DFT results

With r2SCAN+rVV10, we obtain for Bi2In3S7 [C2/m] a cell volume V of 1181 Å³ and a number of formula units Z of 4. With r2SCAN, we obtain for KAuTe2 [P4/mbm] a conventional cell volume (8 atoms) of 272.9 Å³ and a volume per atom of 34.11 Å³. With r2SCAN+D3(BJ)-ATM, we obtain for Ag5Cu3 [I4mm] a volume of the conventional unit cell (16 atoms) of 239.8 Å³. With r2SCAN+rVV10, we obtain for C31H16BF13N2 [P1] a volume of the unit cell (63 atoms) of 647.6 Å³ and a volume per atom of 10.28 Å³. Calculations on TiAl [R-3m] with SevenNet-0 (machine-learned potential) yield a conventional cell volume (hexagonal axes, 12 atoms) of 201.8 Å³ and a volume per atom of 16.81 Å³. With PET-MAD-S 1.6 (machine-learned potential), we obtain for NbC [I4/mmm] a conventional cell volume of 45.57 Å³ and a number of atoms in the cell of 4. Calculations on Mn2Fe3Co2 [I4mm] with PBEsol (remark: doubtful) yield a conventional cell volume (14 atoms) of 145.7 Å³. With HSE06, we obtain for Ca3Cu7Zn2 [R-3m] a volume of the unit cell (hexagonal axes, 36 atoms) of 619.2 Å³. With LDA, we obtain for LiFeF6 [R-3] a unit-cell volume (hexagonal axes, 24 atoms) of 240.4 Å³ and a volume per atom of 10.01 Å³. With SevenNet-l3i5 (machine-learned potential), we obtain for BaTiTe3 [P63/mmc] a volume of the conventional unit cell (Z = 2) of 313.6 Å³ and a volume per atom of 31.36 Å³. With PBEsol, we obtain for TaVN [P4/nmm] a volume of the unit cell (Z = 2) of 68.24 Å³. Calculations on Hg2SO4 [P2/c] with rev-vdW-DF2 yield a cell volume V of 238.7 Å³, a number of formula units Z of 2 and a volume per atom of 17.05 Å³. Calculations on ZrCu2Zn20 [Fd-3m] with r2SCAN yield a volume of the conventional unit cell (Z = 8) of 2624 Å³ and a volume per atom of 14.26 Å³. Calculations on Rb3VO4 [P213] with r2SCAN yield a unit cell volume of 639.4 Å³ and a number of formula units Z of 4. Calculations on Ba3(Te2O5)(TeO3)Br2 [Pnma] with r2SCAN yield a volume of the conventional unit cell (Z = 4) of 1386 Å³ and a volume per atom of 21.66 Å³. Calculations on Mg2SnO4 [Pbam] with PBEsol yield a cell volume V of 156.2 Å³ and a number of formula units Z of 2.